Computed values

Calculations on SnCoGe (F-43m, #216) with PET-OMAD-S (machine-learned potential) yield a lowest zone-centre optic mode frequency (negative when imaginary) of 161.0 cm-1, a mean linear thermal expansivity at 300 K of 14.29 ppm/°C, a mean Gruneisen parameter ⟨γ⟩ (300 K) of 2.108, a constant-pressure heat capacity (Cp) at 300 K of 73.05 J/(mol K) and a standard entropy at 298.15 K of 104.43 J/(mol K). Calculations on tin (Sn) (Cmcm, #63) with GGA-PBEsol yield a lowest zone-centre optic mode frequency (negative when imaginary) of 17.18 cm-1, a mean linear thermal expansivity at 300 K of 3.318 ppm/°C, a mean Gruneisen parameter ⟨γ⟩ (300 K) of 0.333, a constant-pressure heat capacity (Cp) at 300 K of 24.23 J/(mol K) and a standard entropy at 298.15 K of 45.52 J/(mol K). As measured, Sn (I41/amd) has a standard entropy of 51.55 J/(mol K) (298 K). As measured, Sn (tetragonal, I41/amd) has a Grüneisen parameter of 2.2 (293 K). As measured, Sn (white, I41/amd) has a heat capacity of 26.9 J/(mol K) (293 K). As measured, Sn (β, I41/amd) has a linear thermal expansion coefficient of 21.4 10⁻⁶/K. Calculations on Ge3SnO8 (P2/m, #10) with GGA-PBEsol yield a lowest zone-centre optic mode frequency (negative when imaginary) of 132.2 cm-1, a mean linear thermal expansivity at 300 K of 5.081 ppm/°C, a mean Gruneisen parameter ⟨γ⟩ (300 K) of 1.115, a constant-pressure heat capacity (Cp) at 300 K of 215.4 J/(mol K) and a standard entropy at 298.15 K of 190.2 J/(mol K). With GGA-PBEsol, we obtain for MgCd3S4 (P-43m, #215) a lowest zone-centre optic mode frequency (negative when imaginary) of 48.21 cm-1, a mean linear thermal expansivity at 300 K of 3.793 ppm/°C, a mean Gruneisen parameter ⟨γ⟩ (300 K) of 0.440, a constant-pressure heat capacity (Cp) at 300 K of 183.04 J/(mol K) and a standard entropy at 298.15 K of 269.44 J/(mol K).